First-principles data

Compound & Symmetry & Theory & Result \\
\hline
SnZn$_4$Te$_5$ & P3m1, trigonal & MACE-MPA-0 (machine-learned potential) & unit cell volume (Z = 2) 654.1 Å³ \\
Ba4SnBr10 & I4/m & DFT-PBEsol & unit cell volume (Z = 2) 1059 Å³ \\
CrUO$_6$ & C2/c, monoclinic & r²SCAN+U & unit cell volume 563.5 Å³; number of atoms in the cell 32; volume per atom 17.61 Å³ \\
Mo$_2$S$_3$Se & C2/m, monoclinic & PET-MAD-S 1.6+D3(BJ) (machine-learned potential) & unit cell volume 446.7 Å³; number of formula units Z 4 \\
Sc$_{16}$O$_{21}$ & P-1, triclinic & DFT (r2SCAN) & unit cell volume (Z = 2) 953.1 Å³ \\
ordered In$_{0.5}$Ga$_{0.5}$N & R3m, rhombohedral & PET-OMat-S (machine-learned potential) & unit cell volume (hexagonal axes) 333.8 Å³; number of atoms in the cell 24 \\
AgSn$_2$Te$_3$ & Immm, orthorhombic & r²SCAN+rVV10 & unit cell volume (Z = 2) 343.3 Å³ \\
RhPt$_5$ & C2/m, monoclinic & hybrid DFT (HSE06) & unit cell volume (Z = 2) 178.6 Å³; volume per atom 14.89 Å³ \\